compound  symmetry  theory  formation enthalpy [eV atom⁻¹]  measured
B2O5Si  Ama2, no. 40  r²SCAN+rVV10  -2.69  -
Co18Cu7IrNi14  R3m, no. 160  r2SCAN meta-GGA  0.01  -
Zn3P6N12Cl  R3m  r2SCAN meta-GGA  -0.56  -
Ag2Lu  I4/mmm, no. 139  vdW-DF3-opt2  -0.34  -
Cu2ZnMnS4  I-42m  r2SCAN meta-GGA  -0.64  -
Bi3Ga3InP  Amm2, no. 38  DFT (PBEsol)  0.07  -
CuSbTi  F-43m, no. 216  r²SCAN+rVV10  -0.13  -
Co4Ge2Ni3  P-3m1, no. 164  PET-OMat-S (machine-learned potential)  -0.08  -
Mg3Sc2  R-3m, no. 166  TM  0.02  -
F12HgPd4  I4/mmm, no. 139  r2SCAN meta-GGA  -1.45  -
CHf2N2Sc  P4/nmm, no. 129  r2SCAN meta-GGA  -1.78  -
Cl6CsRbTh  P-31c, no. 163  r²SCAN+rVV10  -2.47  -
In2Te3  Imm2, no. 44  r²SCAN+rVV10  -0.41  In2Te3 (F-43m): formation enthalpy = -47 kcal/mol (298 K)
MgMnO6Te  P312, no. 149  r²SCAN+U  -1.88  -
Ag5In6  C2/m, no. 12  r2SCAN meta-GGA  0.01  -
LuNbO4  Cmc21, no. 36  r²SCAN+rVV10  -3.35  -
Co2MnS4  P4122  r2SCAN meta-GGA  -0.66  -
AuF6Ru  R-3m, no. 166  DFT (PBEsol)  -1.30  -
C12H18O2S  C2, no. 5  r²SCAN+rVV10  -0.19  -
Mg3Sc3Y  P63/m, no. 176  r2SCAN meta-GGA  0.01  -
Bi2GaInO8  P-1, no. 2  r2SCAN meta-GGA  -1.31  -
Cd2SSe  C2/m, no. 12  PET-OMat-S (machine-learned potential)  -0.49  -
CoCu16Ru  C2/m, no. 12  MACE-MPA-0 (machine-learned potential)  0.10  -
BaN2Sn  I-42d, no. 122  r2SCAN meta-GGA  -0.44  -